{"compound": "Pb₇SnTe₈", "space_group": "Fm-3m, cubic", "system": "hole-type charge carriers", "method": "HSE06 + spin-orbit coupling", "thermopower at 600 K for a doping level of 1e+18 cm⁻³ [μV K⁻¹]": -41, "thermopower at 600 K for a doping level of 1e+19 cm⁻³ [μV K⁻¹]": 148, "thermopower at 600 K for a doping level of 1e+20 cm⁻³ [μV K⁻¹]": 206, "thermopower at 600 K for a doping level of 1e+21 cm⁻³ [μV K⁻¹]": 74}
{"compound": "BaPtF", "space_group": "R-3m, rhombohedral", "system": "electron transport", "method": "HSE06 + spin-orbit coupling", "thermopower at 600 K for a doping level of 1e+18 cm⁻³ [μV K⁻¹]": -452, "thermopower at 600 K for a doping level of 1e+19 cm⁻³ [μV K⁻¹]": -263, "thermopower at 600 K for a doping level of 1e+20 cm⁻³ [μV K⁻¹]": -101}
{"compound": "Na14Cd2O9", "space_group": "P-3", "system": "electrons", "method": "HSE06 + spin-orbit coupling", "thermopower at 600 K for a doping level of 1e+18 cm⁻³ [μV K⁻¹]": -456, "thermopower at 600 K for a doping level of 1e+19 cm⁻³ [μV K⁻¹]": -262, "thermopower at 600 K for a doping level of 1e+20 cm⁻³ [μV K⁻¹]": -100}
{"compound": "PtS₂ (platinum disulfide)", "space_group": "R-3m, rhombohedral", "system": "electron transport", "method": "HSE06 + spin-orbit coupling", "thermopower at 600 K for a doping level of 1e+18 cm⁻³ [μV K⁻¹]": -714, "thermopower at 600 K for a doping level of 1e+19 cm⁻³ [μV K⁻¹]": -516, "thermopower at 600 K for a doping level of 1e+20 cm⁻³ [μV K⁻¹]": -321, "thermopower at 600 K for a doping level of 1e+21 cm⁻³ [μV K⁻¹]": -144}
{"compound": "Ba₃Sc₂WO₉", "space_group": "P-3m1, trigonal", "system": "hole-type charge carriers", "method": "HSE06 + spin-orbit coupling", "thermopower at 600 K for a doping level of 1e+18 cm⁻³ [μV K⁻¹]": 801, "thermopower at 600 K for a doping level of 1e+19 cm⁻³ [μV K⁻¹]": 603, "thermopower at 600 K for a doping level of 1e+20 cm⁻³ [μV K⁻¹]": 406, "thermopower at 600 K for a doping level of 1e+21 cm⁻³ [μV K⁻¹]": 217}
{"compound": "cubic Ba₂BiTaO₆", "system": "hole-type charge carriers", "method": "r²SCAN + spin-orbit coupling", "thermopower at 600 K for a doping level of 1e+18 cm⁻³ [μV K⁻¹]": 577, "thermopower at 600 K for a doping level of 1e+19 cm⁻³ [μV K⁻¹]": 380, "thermopower at 600 K for a doping level of 1e+20 cm⁻³ [μV K⁻¹]": 195, "thermopower at 600 K for a doping level of 1e+21 cm⁻³ [μV K⁻¹]": 74}
{"compound": "ordered AlSb₀.₅P₀.₅", "space_group": "I-42d, tetragonal", "system": "electron transport", "method": "HSE06 + spin-orbit coupling", "thermopower at 600 K for a doping level of 1e+18 cm⁻³ [μV K⁻¹]": -555, "thermopower at 600 K for a doping level of 1e+19 cm⁻³ [μV K⁻¹]": -358, "thermopower at 600 K for a doping level of 1e+20 cm⁻³ [μV K⁻¹]": -177, "thermopower at 600 K for a doping level of 1e+21 cm⁻³ [μV K⁻¹]": -58}
{"compound": "BaSb₂B₄O₁₂", "space_group": "C2/c, monoclinic", "system": "hole-type charge carriers", "method": "r²SCAN + spin-orbit coupling", "remark": "The holes are so heavy that they may hop rather than move in bands, which the calculation assumes", "thermopower at 600 K for a doping level of 1e+18 cm⁻³ [μV K⁻¹]": 765, "thermopower at 600 K for a doping level of 1e+19 cm⁻³ [μV K⁻¹]": 567, "thermopower at 600 K for a doping level of 1e+20 cm⁻³ [μV K⁻¹]": 369, "thermopower at 600 K for a doping level of 1e+21 cm⁻³ [μV K⁻¹]": 176}
{"compound": "inverse spinel magnesium orthostannate", "space_group": "Imma, orthorhombic", "system": "electron transport", "method": "HSE06 + spin-orbit coupling", "thermopower at 600 K for a doping level of 1e+18 cm⁻³ [μV K⁻¹]": -440, "thermopower at 600 K for a doping level of 1e+19 cm⁻³ [μV K⁻¹]": -247, "thermopower at 600 K for a doping level of 1e+20 cm⁻³ [μV K⁻¹]": -89}
{"compound": "Ag₆Te₂Se", "space_group": "C2/m, monoclinic", "system": "hole-type charge carriers", "method": "r²SCAN + spin-orbit coupling", "remark": "The undoped crystal's own electrons and holes change the coefficient by 10 μV/K or more up to 10¹⁹ per cm³ at 300 K, up to 10²⁰ at 600 K and up to 10²⁰ at 900 K, and the second set's often at heavier doping and lower temperature too. Those values, of which some even have their sign reversed, hang on the gap, and on giving electrons and holes the same relaxation time. r2SCAN usually makes a gap too narrow. HSE06 gives these bands a gap of 0.07 eV", "thermopower at 600 K for a doping level of 1e+18 cm⁻³ [μV K⁻¹]": -46, "thermopower at 600 K for a doping level of 1e+19 cm⁻³ [μV K⁻¹]": 31, "thermopower at 600 K for a doping level of 1e+20 cm⁻³ [μV K⁻¹]": 167, "thermopower at 600 K for a doping level of 1e+21 cm⁻³ [μV K⁻¹]": 71}
{"compound": "ScNbCo₂Bi₂", "space_group": "Pmn2₁, orthorhombic", "system": "hole-type charge carriers", "method": "HSE06 + spin-orbit coupling", "thermopower at 600 K for a doping level of 1e+18 cm⁻³ [μV K⁻¹]": 609, "thermopower at 600 K for a doping level of 1e+19 cm⁻³ [μV K⁻¹]": 412, "thermopower at 600 K for a doping level of 1e+20 cm⁻³ [μV K⁻¹]": 225, "thermopower at 600 K for a doping level of 1e+21 cm⁻³ [μV K⁻¹]": 96}
{"compound": "ordered In₀.₇₅Al₀.₂₅Sb", "space_group": "I-42m, tetragonal", "system": "hole-type charge carriers", "method": "r²SCAN + spin-orbit coupling", "remark": "The undoped crystal's own electrons and holes change the coefficient by 10 μV/K or more up to 10¹⁸ per cm³ at 600 K and up to 10¹⁹ at 900 K, and the second set's often at heavier doping and lower temperature too. Those values, of which some even have their sign reversed, hang on the gap, and on giving electrons and holes the same relaxation time. r2SCAN usually makes a gap too narrow. HSE06 gives these bands a gap of 0.64 eV", "thermopower at 600 K for a doping level of 1e+18 cm⁻³ [μV K⁻¹]": 445, "thermopower at 600 K for a doping level of 1e+19 cm⁻³ [μV K⁻¹]": 313, "thermopower at 600 K for a doping level of 1e+20 cm⁻³ [μV K⁻¹]": 142, "thermopower at 600 K for a doping level of 1e+21 cm⁻³ [μV K⁻¹]": 53}
{"compound": "MgAl₂Se₄", "space_group": "R-3m, rhombohedral", "system": "electron transport", "method": "HSE06 + spin-orbit coupling", "thermopower at 600 K for a doping level of 1e+18 cm⁻³ [μV K⁻¹]": -397, "thermopower at 600 K for a doping level of 1e+19 cm⁻³ [μV K⁻¹]": -215, "thermopower at 600 K for a doping level of 1e+20 cm⁻³ [μV K⁻¹]": -141, "thermopower at 600 K for a doping level of 1e+21 cm⁻³ [μV K⁻¹]": -96}
{"compound": "Y₆SeO₁₂", "space_group": "R-3, rhombohedral", "system": "electron transport", "method": "HSE06 + spin-orbit coupling", "thermopower at 600 K for a doping level of 1e+18 cm⁻³ [μV K⁻¹]": -585, "thermopower at 600 K for a doping level of 1e+19 cm⁻³ [μV K⁻¹]": -388, "thermopower at 600 K for a doping level of 1e+20 cm⁻³ [μV K⁻¹]": -200, "thermopower at 600 K for a doping level of 1e+21 cm⁻³ [μV K⁻¹]": -67}
{"compound": "YN", "space_group": "P63/mmc", "system": "electrons", "method": "HSE06 + spin-orbit coupling", "thermopower at 600 K for a doping level of 1e+18 cm⁻³ [μV K⁻¹]": -530, "thermopower at 600 K for a doping level of 1e+19 cm⁻³ [μV K⁻¹]": -333, "thermopower at 600 K for a doping level of 1e+20 cm⁻³ [μV K⁻¹]": -152, "thermopower at 600 K for a doping level of 1e+21 cm⁻³ [μV K⁻¹]": -42}
{"compound": "Ba3Bi2MgO9", "space_group": "P-3m1", "system": "holes", "method": "r²SCAN + spin-orbit coupling", "remark": "The undoped crystal's own electrons and holes change the coefficient by 10 μV/K or more up to 10²¹ per cm³ at 300 K, up to 10²¹ at 600 K and up to 10²¹ at 900 K, and the second set's often at heavier doping and lower temperature too. Those values, of which some even have their sign reversed, hang on the overlap, and on giving electrons and holes the same relaxation time. r2SCAN can close a real gap. HSE06 gives these bands a gap of 0.74 eV", "thermopower at 600 K for a doping level of 1e+18 cm⁻³ [μV K⁻¹]": -40, "thermopower at 600 K for a doping level of 1e+19 cm⁻³ [μV K⁻¹]": -34, "thermopower at 600 K for a doping level of 1e+20 cm⁻³ [μV K⁻¹]": 25, "thermopower at 600 K for a doping level of 1e+21 cm⁻³ [μV K⁻¹]": 169}
{"compound": "NdTeCl", "space_group": "P4/nmm", "system": "electrons", "method": "r²SCAN + spin-orbit coupling", "remark": "The undoped crystal's own electrons and holes change the coefficient by 10 μV/K or more up to 10¹⁸ per cm³ at 600 K and up to 10¹⁹ at 900 K, and the second set's often at heavier doping and lower temperature too. Those values hang on the gap, and on giving electrons and holes the same relaxation time. r2SCAN usually makes a gap too narrow. In the DFT code and without spin-orbit coupling, HSE06 gives these bands a gap of 1.00 eV", "thermopower at 600 K for a doping level of 1e+18 cm⁻³ [μV K⁻¹]": -362, "thermopower at 600 K for a doping level of 1e+19 cm⁻³ [μV K⁻¹]": -275, "thermopower at 600 K for a doping level of 1e+20 cm⁻³ [μV K⁻¹]": -108}
{"compound": "LiYbSb", "space_group": "Pnma, orthorhombic", "system": "electron transport", "method": "r²SCAN + spin-orbit coupling", "remark": "The undoped crystal's own electrons and holes change the coefficient by 10 μV/K or more up to 10²¹ per cm³ at 300 K, up to 10²¹ at 600 K and up to 10²¹ at 900 K, and the second set's often at heavier doping and lower temperature too. Those values hang on the overlap, and on giving electrons and holes the same relaxation time. r2SCAN can close a real gap", "thermopower at 600 K for a doping level of 1e+18 cm⁻³ [μV K⁻¹]": -78, "thermopower at 600 K for a doping level of 1e+19 cm⁻³ [μV K⁻¹]": -77, "thermopower at 600 K for a doping level of 1e+20 cm⁻³ [μV K⁻¹]": -77, "thermopower at 600 K for a doping level of 1e+21 cm⁻³ [μV K⁻¹]": -67}
{"compound": "matlockite-type SrClF", "space_group": "P4/nmm", "system": "electrons", "method": "r²SCAN + spin-orbit coupling", "thermopower at 600 K for a doping level of 1e+18 cm⁻³ [μV K⁻¹]": -512, "thermopower at 600 K for a doping level of 1e+19 cm⁻³ [μV K⁻¹]": -316, "thermopower at 600 K for a doping level of 1e+20 cm⁻³ [μV K⁻¹]": -138}
{"compound": "RhAsP", "space_group": "P2₁/c, monoclinic", "system": "electron transport", "method": "r²SCAN + spin-orbit coupling", "remark": "The undoped crystal's own electrons and holes change the coefficient by 10 μV/K or more up to 10¹⁹ per cm³ at 600 K and up to 10²⁰ at 900 K, and the second set's often at heavier doping and lower temperature too. Those values, of which some even have their sign reversed, hang on the gap, and on giving electrons and holes the same relaxation time. r2SCAN usually makes a gap too narrow. HSE06 gives these bands a gap of 0.87 eV", "thermopower at 600 K for a doping level of 1e+18 cm⁻³ [μV K⁻¹]": -90, "thermopower at 600 K for a doping level of 1e+19 cm⁻³ [μV K⁻¹]": -577, "thermopower at 600 K for a doping level of 1e+20 cm⁻³ [μV K⁻¹]": -400, "thermopower at 600 K for a doping level of 1e+21 cm⁻³ [μV K⁻¹]": -204}
{"compound": "mixed-valence perovskite CsAuI₃", "system": "electron transport", "method": "HSE06 + spin-orbit coupling", "thermopower at 600 K for a doping level of 1e+18 cm⁻³ [μV K⁻¹]": -561, "thermopower at 600 K for a doping level of 1e+19 cm⁻³ [μV K⁻¹]": -371, "thermopower at 600 K for a doping level of 1e+20 cm⁻³ [μV K⁻¹]": -177, "thermopower at 600 K for a doping level of 1e+21 cm⁻³ [μV K⁻¹]": -42}
{"compound": "CuSbF₆ (copper(I) hexafluoroantimonate)", "space_group": "Fm-3m, cubic", "system": "hole-type charge carriers", "method": "r²SCAN + spin-orbit coupling", "remark": "The undoped crystal's own electrons and holes change the coefficient by 10 μV/K or more up to 10²¹ per cm³ at 300 K, up to 10²¹ at 600 K and up to 10²¹ at 900 K, and the second set's often at heavier doping and lower temperature too. Those values, of which some even have their sign reversed, hang on the overlap, and on giving electrons and holes the same relaxation time. r2SCAN can close a real gap. HSE06 gives these bands a gap of 0.42 eV", "thermopower at 600 K for a doping level of 1e+18 cm⁻³ [μV K⁻¹]": -29, "thermopower at 600 K for a doping level of 1e+19 cm⁻³ [μV K⁻¹]": -29, "thermopower at 600 K for a doping level of 1e+20 cm⁻³ [μV K⁻¹]": -24, "thermopower at 600 K for a doping level of 1e+21 cm⁻³ [μV K⁻¹]": 25}
{"compound": "Hf₂Ni₂AlSb", "space_group": "I-42d, tetragonal", "system": "electron transport", "method": "r²SCAN + spin-orbit coupling", "remark": "The undoped crystal's own electrons and holes change the coefficient by 10 μV/K or more up to 10¹⁸ per cm³ at 600 K and up to 10¹⁹ at 900 K, and the second set's often at heavier doping and lower temperature too. Those values hang on the gap, and on giving electrons and holes the same relaxation time. HSE06 gives these bands a gap of 0.59 eV", "thermopower at 600 K for a doping level of 1e+18 cm⁻³ [μV K⁻¹]": -483, "thermopower at 600 K for a doping level of 1e+19 cm⁻³ [μV K⁻¹]": -441, "thermopower at 600 K for a doping level of 1e+20 cm⁻³ [μV K⁻¹]": -252, "thermopower at 600 K for a doping level of 1e+21 cm⁻³ [μV K⁻¹]": -91}
{"compound": "HoNiSb", "space_group": "F-43m, cubic", "system": "hole-type charge carriers", "method": "HSE06", "thermopower at 600 K for a doping level of 1e+18 cm⁻³ [μV K⁻¹]": 236, "thermopower at 600 K for a doping level of 1e+19 cm⁻³ [μV K⁻¹]": 325, "thermopower at 600 K for a doping level of 1e+20 cm⁻³ [μV K⁻¹]": 156, "thermopower at 600 K for a doping level of 1e+21 cm⁻³ [μV K⁻¹]": 46}
{"compound": "Na₂GeS₃", "space_group": "P2₁/c, monoclinic", "system": "hole-type charge carriers", "method": "HSE06 + spin-orbit coupling", "thermopower at 600 K for a doping level of 1e+18 cm⁻³ [μV K⁻¹]": 614, "thermopower at 600 K for a doping level of 1e+19 cm⁻³ [μV K⁻¹]": 416, "thermopower at 600 K for a doping level of 1e+20 cm⁻³ [μV K⁻¹]": 227, "thermopower at 600 K for a doping level of 1e+21 cm⁻³ [μV K⁻¹]": 84}
{"compound": "full-Heusler Ru₂TiSn", "system": "electron transport", "method": "r²SCAN + spin-orbit coupling", "remark": "The undoped crystal's own electrons and holes change the coefficient by 10 μV/K or more up to 10¹⁹ per cm³ at 300 K, up to 10²⁰ at 600 K and up to 10²¹ at 900 K, and the second set's often at heavier doping and lower temperature too. Those values, of which some even have their sign reversed, hang on the gap, and on giving electrons and holes the same relaxation time. HSE06 gives these bands a gap of 0.66 eV", "thermopower at 600 K for a doping level of 1e+18 cm⁻³ [μV K⁻¹]": 88, "thermopower at 600 K for a doping level of 1e+19 cm⁻³ [μV K⁻¹]": 69, "thermopower at 600 K for a doping level of 1e+20 cm⁻³ [μV K⁻¹]": -155, "thermopower at 600 K for a doping level of 1e+21 cm⁻³ [μV K⁻¹]": -202}
{"compound": "Cu2InAlSe3S", "space_group": "P1", "system": "electrons", "method": "HSE06 + spin-orbit coupling", "thermopower at 600 K for a doping level of 1e+18 cm⁻³ [μV K⁻¹]": -350, "thermopower at 600 K for a doping level of 1e+19 cm⁻³ [μV K⁻¹]": -167, "thermopower at 600 K for a doping level of 1e+20 cm⁻³ [μV K⁻¹]": -53}
{"compound": "MgSn2F6", "space_group": "P21/c", "system": "holes", "method": "HSE06 + spin-orbit coupling", "thermopower at 600 K for a doping level of 1e+18 cm⁻³ [μV K⁻¹]": 798, "thermopower at 600 K for a doping level of 1e+19 cm⁻³ [μV K⁻¹]": 600, "thermopower at 600 K for a doping level of 1e+20 cm⁻³ [μV K⁻¹]": 402, "thermopower at 600 K for a doping level of 1e+21 cm⁻³ [μV K⁻¹]": 204}
{"compound": "Zn(NH3)2Se4", "space_group": "P21", "system": "electrons", "method": "HSE06 + spin-orbit coupling", "thermopower at 600 K for a doping level of 1e+18 cm⁻³ [μV K⁻¹]": -604, "thermopower at 600 K for a doping level of 1e+19 cm⁻³ [μV K⁻¹]": -406, "thermopower at 600 K for a doping level of 1e+20 cm⁻³ [μV K⁻¹]": -210, "thermopower at 600 K for a doping level of 1e+21 cm⁻³ [μV K⁻¹]": -63}
{"compound": "orthorhombic potassium thioantimonate", "system": "electron transport", "method": "r²SCAN + spin-orbit coupling", "thermopower at 600 K for a doping level of 1e+18 cm⁻³ [μV K⁻¹]": -650, "thermopower at 600 K for a doping level of 1e+19 cm⁻³ [μV K⁻¹]": -452, "thermopower at 600 K for a doping level of 1e+20 cm⁻³ [μV K⁻¹]": -259, "thermopower at 600 K for a doping level of 1e+21 cm⁻³ [μV K⁻¹]": -88}
{"compound": "VN (vanadium nitride)", "space_group": "I4₁md, tetragonal", "system": "electron transport", "method": "HSE06 + spin-orbit coupling", "thermopower at 600 K for a doping level of 1e+18 cm⁻³ [μV K⁻¹]": 90, "thermopower at 600 K for a doping level of 1e+19 cm⁻³ [μV K⁻¹]": -349, "thermopower at 600 K for a doping level of 1e+20 cm⁻³ [μV K⁻¹]": -306, "thermopower at 600 K for a doping level of 1e+21 cm⁻³ [μV K⁻¹]": -147}
{"compound": "Ge₃Te₂Se", "space_group": "Pmmn, orthorhombic", "system": "hole-type charge carriers", "method": "HSE06 + spin-orbit coupling", "thermopower at 600 K for a doping level of 1e+18 cm⁻³ [μV K⁻¹]": 413, "thermopower at 600 K for a doping level of 1e+19 cm⁻³ [μV K⁻¹]": 296, "thermopower at 600 K for a doping level of 1e+20 cm⁻³ [μV K⁻¹]": 147, "thermopower at 600 K for a doping level of 1e+21 cm⁻³ [μV K⁻¹]": 67}